First-principles data

Q: What does r²SCAN with HSE06 band edges give for an oxygen-site vacancy in Ba3(VO)2(PO4)4 (No. 2) (2i, frac. coords. 0.47 0.02 0.19, atomic μ fixed by the host's decomposition phases) (remark: further charges may be stable)?
A: The formation energy E_f of the defect with charge +2 for a Fermi level at the top of the valence band is -2.78 eV and the formation energy E_f of the defect with charge +1 for a Fermi level at the top of the valence band is -1.08 eV.

Task: estimate the r²SCAN with HSE06 band edges result for a tin-site vacancy in Ti3Sn7O20 (No. 65) (4l site at (0, 0.5, 0.1), under the defect's most favorable growth conditions).
Answer: formation energy E_f of the defect with charge +2 for a Fermi level at the top of the valence band 6.07 eV, formation energy E_f of the defect with charge +1 for a Fermi level at the top of the valence band 5.78 eV, formation energy E_f of the defect with charge 0 for a Fermi level at the top of the valence band 7.11 eV, formation energy E_f of the defect with charge -1 for a Fermi level at the top of the valence band 8.48 eV and formation energy E_f of the defect with charge -4 for a Fermi level at the top of the valence band 12.79 eV

Q: What does r²SCAN+rVV10 with HSE06 band edges give for a magnesium-site vacancy in MgZnSe2 (No. 8) (2a site at x = 0, y = 0, z = 0, growth conditions giving the lowest defect formation energy)?
A: The formation energy E_f of the defect with charge +4 for a Fermi level at the top of the valence band is 2.07 eV, the formation energy E_f of the defect with charge +3 for a Fermi level at the top of the valence band is 1.35 eV, the formation energy E_f of the defect with charge +2 for a Fermi level at the top of the valence band is 1.26 eV, the formation energy E_f of the defect with charge 0 for a Fermi level at the top of the valence band is 2.66 eV, the formation energy E_f of the defect with charge -1 for a Fermi level at the top of the valence band is 2.93 eV and the formation energy E_f of the defect with charge -2 for a Fermi level at the top of the valence band is 4.53 eV.

Q: What does r²SCAN with HSE06 band edges give for a neodymium-on-calcium substitution in orthorhombic perovskite potassium calcium trifluoride (under the most favorable growth conditions for the defect)?
A: The formation energy E_f of the defect with charge +1 for a Fermi level at the top of the valence band is -6.43 eV, the formation energy E_f of the defect with charge 0 for a Fermi level at the top of the valence band is 1.62 eV and the formation energy E_f of the defect with charge -1 for a Fermi level at the top of the valence band is 10.13 eV.

Q: What does r²SCAN+rVV10 with HSE06 band edges give for an oxygen self-interstitial in ZnMoTeO6 (No. 18) (under the most favorable growth conditions for the defect)?
A: The formation energy E_f of the defect with charge 0 for a Fermi level at the top of the valence band is 2.44 eV, the formation energy E_f of the defect with charge -1 for a Fermi level at the top of the valence band is 5.20 eV and the formation energy E_f of the defect with charge -2 for a Fermi level at the top of the valence band is 7.14 eV.

Q: What does r²SCAN with HSE06 band edges give for Te on Zn's site in Zn2Te3O8 (C2/c) (in the growth that favours it most) (remark: further charges may be stable)?
A: The formation energy E_f of the defect with charge +2 for a Fermi level at the top of the valence band is -3.06 eV, the formation energy E_f of the defect with charge +1 for a Fermi level at the top of the valence band is 0.32 eV, the formation energy E_f of the defect with charge 0 for a Fermi level at the top of the valence band is 2.03 eV, the formation energy E_f of the defect with charge -1 for a Fermi level at the top of the valence band is 5.04 eV and the formation energy E_f of the defect with charge -2 for a Fermi level at the top of the valence band is 7.73 eV.

Task: estimate the r²SCAN with HSE06 band edges result for a lanthanum-on-calcium substitution in Ca4(CN2)N2 (No. 62) (Wyckoff position 4c at (0.14, 0.25, 0.76), growth conditions giving the defect its lowest formation energy).
Answer: formation energy E_f of the defect with charge +1 for a Fermi level at the top of the valence band -1.57 eV

Task: estimate the r²SCAN+rVV10 with HSE06 band edges result for an antimony-on-tin substitution in Ag2SnSe2S (No. 36) (under the most favorable growth conditions for the defect) (remark: further charges may be stable).
Answer: formation energy E_f of the defect with charge +1 for a Fermi level at the top of the valence band 0.28 eV, formation energy E_f of the defect with charge 0 for a Fermi level at the top of the valence band 0.58 eV and formation energy E_f of the defect with charge -1 for a Fermi level at the top of the valence band 0.89 eV

Task: estimate the r²SCAN+rVV10 with HSE06 band edges result for an indium-on-cadmium substitution in MgCd3Te4 (No. 215) (under the most favorable growth conditions for the defect) (remark: further charges may be stable).
Answer: formation energy E_f of the defect with charge +1 for a Fermi level at the top of the valence band -0.93 eV and formation energy E_f of the defect with charge -1 for a Fermi level at the top of the valence band 2.94 eV

Task: estimate the r²SCAN with HSE06 band edges result for a sulfur-site vacancy in Bi2In4S9 (No. 165) (12g (0.03, 0.38, 0.92), in the defect's most favourable growth limit).
Answer: formation energy E_f of the defect with charge +2 for a Fermi level at the top of the valence band -1.34 eV, formation energy E_f of the defect with charge 0 for a Fermi level at the top of the valence band 1.20 eV, formation energy E_f of the defect with charge -1 for a Fermi level at the top of the valence band 3.17 eV and formation energy E_f of the defect with charge -2 for a Fermi level at the top of the valence band 4.36 eV

Q: What does r²SCAN with HSE06 band edges give for N vacancy in AlN (Fm-3m) (in the growth that favours it most)?
A: The formation energy E_f of the defect with charge +3 for a Fermi level at the top of the valence band is -3.05 eV, the formation energy E_f of the defect with charge +2 for a Fermi level at the top of the valence band is -2.31 eV, the formation energy E_f of the defect with charge +1 for a Fermi level at the top of the valence band is -0.99 eV, the formation energy E_f of the defect with charge 0 for a Fermi level at the top of the valence band is 3.82 eV, the formation energy E_f of the defect with charge -1 for a Fermi level at the top of the valence band is 8.99 eV and the formation energy E_f of the defect with charge -2 for a Fermi level at the top of the valence band is 14.10 eV.

Q: What does r²SCAN+rVV10 with HSE06 band edges give for a germanium self-interstitial in Hg2GeO4 (No. 70) (equilibrated with the crystal's decomposition phases) (remark: further charges may be stable)?
A: The formation energy E_f of the defect with charge +2 for a Fermi level at the top of the valence band is 0.98 eV, the formation energy E_f of the defect with charge +1 for a Fermi level at the top of the valence band is 3.09 eV and the formation energy E_f of the defect with charge 0 for a Fermi level at the top of the valence band is 5.33 eV.

Task: estimate the r²SCAN+rVV10 with HSE06 band edges result for a fluorine-on-tellurium substitution in BaCuScTe2Se (No. 63) (under the most favorable growth conditions for the defect).
Answer: formation energy E_f of the defect with charge +1 for a Fermi level at the top of the valence band 1.30 eV, formation energy E_f of the defect with charge 0 for a Fermi level at the top of the valence band 2.29 eV and formation energy E_f of the defect with charge -1 for a Fermi level at the top of the valence band 4.04 eV

Q: What does r²SCAN+rVV10 with HSE06 band edges give for a silver-site vacancy in Ag2In2Te3S (No. 5) (under the most favorable growth conditions for the defect)?
A: The formation energy E_f of the defect with charge 0 for a Fermi level at the top of the valence band is 0.77 eV and the formation energy E_f of the defect with charge -1 for a Fermi level at the top of the valence band is 0.81 eV.

Q: What does r²SCAN with HSE06 band edges give for Mg on Li's site in LiMg4Os2H13 (P63/mmc) (in equilibrium with the phases into which the crystal would decompose) (remark: further charges may be stable)?
A: The formation energy E_f of the defect with charge +1 for a Fermi level at the top of the valence band is -2.83 eV and the formation energy E_f of the defect with charge 0 for a Fermi level at the top of the valence band is 1.36 eV.

Q: What does r²SCAN+rVV10 with HSE06 band edges give for an arsenic-site vacancy in InGa3As4 (No. 215) (under the most favorable growth conditions for the defect)?
A: The formation energy E_f of the defect with charge -3 for a Fermi level at the top of the valence band is 5.18 eV.

Task: estimate the r²SCAN+rVV10 with HSE06 band edges result for Cl vacancy in Na3DyCl6 (P21/c) (site 4e at 0.25 0.69 0.42, in the growth that favours it most).
Answer: formation energy E_f of the defect with charge +1 for a Fermi level at the top of the valence band -3.71 eV, formation energy E_f of the defect with charge 0 for a Fermi level at the top of the valence band 1.49 eV and formation energy E_f of the defect with charge -1 for a Fermi level at the top of the valence band 7.29 eV

Q: What does r²SCAN+rVV10 with HSE06 band edges give for a molybdenum self-interstitial in WMoS4 (No. 35) (under the most favorable growth conditions for the defect)?
A: The formation energy E_f of the defect with charge -3 for a Fermi level at the top of the valence band is 8.99 eV.

Task: estimate the r²SCAN with HSE06 band edges result for N on O's site in Al4CO4 (Cmc21) (site 4a at 0 0.2 0.84, in the growth that favours it most).
Answer: formation energy E_f of the defect with charge +1 for a Fermi level at the top of the valence band 2.06 eV, formation energy E_f of the defect with charge 0 for a Fermi level at the top of the valence band 2.60 eV and formation energy E_f of the defect with charge -1 for a Fermi level at the top of the valence band 4.90 eV

Task: estimate the r²SCAN with HSE06 band edges result for the chromium interstitial in β-gallia (under the most favorable growth conditions for the defect) (remark: further charges may be stable).
Answer: formation energy E_f of the defect with charge +6 for a Fermi level at the top of the valence band -6.26 eV, formation energy E_f of the defect with charge +5 for a Fermi level at the top of the valence band -6.35 eV, formation energy E_f of the defect with charge +4 for a Fermi level at the top of the valence band -6.76 eV, formation energy E_f of the defect with charge +3 for a Fermi level at the top of the valence band -5.80 eV and formation energy E_f of the defect with charge +2 for a Fermi level at the top of the valence band -1.88 eV

Task: estimate the r²SCAN with HSE06 band edges result for Cu vacancy in CuBeGaSe3 (Cm) (in the growth that favours it most) (remark: further charges may be stable).
Answer: formation energy E_f of the defect with charge -1 for a Fermi level at the top of the valence band 0.36 eV

Task: estimate the r²SCAN with HSE06 band edges result for a lanthanum-on-calcium substitution in CaZnOS (calcium zinc oxysulfide) (No. 186) (under the most favorable growth conditions for the defect) (remark: further charges may be stable).
Answer: formation energy E_f of the defect with charge +1 for a Fermi level at the top of the valence band -2.03 eV and formation energy E_f of the defect with charge -1 for a Fermi level at the top of the valence band 5.85 eV

Task: estimate the r²SCAN with HSE06 band edges result for Cl on O's site in SrBi6O4(PO4)4 (P-1) (site 2i at 0.32 0.91 0.9, in the growth that favours it most).
Answer: formation energy E_f of the defect with charge +1 for a Fermi level at the top of the valence band -1.05 eV, formation energy E_f of the defect with charge 0 for a Fermi level at the top of the valence band 2.74 eV and formation energy E_f of the defect with charge -1 for a Fermi level at the top of the valence band 7.18 eV

Q: What does r²SCAN with HSE06 band edges give for a tin-on-indium substitution in h-yttrium indate (under the most favorable growth conditions for the defect) (remark: further charges may be stable)?
A: The formation energy E_f of the defect with charge +1 for a Fermi level at the top of the valence band is -2.57 eV.

Task: estimate the r²SCAN with HSE06 band edges result for an aluminum-on-zinc substitution in BeZnSi2P4 (No. 82) (under the most favorable growth conditions for the defect).
Answer: formation energy E_f of the defect with charge +1 for a Fermi level at the top of the valence band -1.05 eV and formation energy E_f of the defect with charge 0 for a Fermi level at the top of the valence band 0.86 eV

Q: What does r²SCAN with HSE06 band edges give for an antimony-on-arsenic substitution in tetragonal diarsenic pentoxide (Wyckoff position 4a at (0.1, 0.1, 0), chemical potentials set by the host's decomposition phases)?
A: The formation energy E_f of the defect with charge 0 for a Fermi level at the top of the valence band is 0.26 eV.

Task: estimate the r²SCAN with HSE06 band edges result for C on N's site in ZnBeGe2N4 (I-4) (in equilibrium with the phases into which the crystal would decompose) (remark: further charges may be stable).
Answer: formation energy E_f of the defect with charge 0 for a Fermi level at the top of the valence band 2.79 eV and formation energy E_f of the defect with charge -1 for a Fermi level at the top of the valence band 4.40 eV

Q: What does r²SCAN with HSE06 band edges give for Cu vacancy in CuAuGa2O4 (P-6m2) (in the growth that favours it most)?
A: The formation energy E_f of the defect with charge 0 for a Fermi level at the top of the valence band is 0.91 eV and the formation energy E_f of the defect with charge -1 for a Fermi level at the top of the valence band is 0.97 eV.

Q: What does r²SCAN with HSE06 band edges give for an indium-on-zinc substitution in 10H-zinc(II) sulfide (2b position, (x, y, z) = (1/3, 2/3, 0.1), growth chemical potentials giving the defect its lowest E_form) (remark: further charges may be stable)?
A: The formation energy E_f of the defect with charge +1 for a Fermi level at the top of the valence band is -1.54 eV and the formation energy E_f of the defect with charge -1 for a Fermi level at the top of the valence band is 4.68 eV.

Q: What does r²SCAN+rVV10 with HSE06 band edges give for a hydrogen-site vacancy in C14H14N12O6Zn (No. 2) (2i, frac. coords. 0.1 0.56 0.29, atomic μ fixed by the host's decomposition phases)?
A: The formation energy E_f of the defect with charge +1 for a Fermi level at the top of the valence band is 0.78 eV, the formation energy E_f of the defect with charge 0 for a Fermi level at the top of the valence band is 1.30 eV and the formation energy E_f of the defect with charge -1 for a Fermi level at the top of the valence band is 4.33 eV.

Q: What does r²SCAN with HSE06 band edges give for a fluorine-on-sulfur substitution in NaS2 (disodium tetrasulfide) (No. 122) (16e site at (0.03, 0.25, 0.3), most favorable growth conditions for the defect) (remark: further charges may be stable)?
A: The formation energy E_f of the defect with charge +1 for a Fermi level at the top of the valence band is 1.17 eV, the formation energy E_f of the defect with charge 0 for a Fermi level at the top of the valence band is 0.88 eV and the formation energy E_f of the defect with charge -1 for a Fermi level at the top of the valence band is 2.53 eV.

Q: What does r²SCAN with HSE06 band edges give for F on O's site in Sr3Al3Ge2SbO14 (P321) (site 2d at 1/3 2/3 0.82, in the growth that favours it most)?
A: The formation energy E_f of the defect with charge +1 for a Fermi level at the top of the valence band is -2.12 eV, the formation energy E_f of the defect with charge 0 for a Fermi level at the top of the valence band is 2.27 eV and the formation energy E_f of the defect with charge -1 for a Fermi level at the top of the valence band is 5.76 eV.